| Compound | Symmetry | Method | Cell volume [Å³] | Number of atoms in the cell |
|---|---|---|---|---|
| ordered Ba0.25Sr0.25Ca0.5TiO3 | No. 139 | PBE | 486.0 | 40 |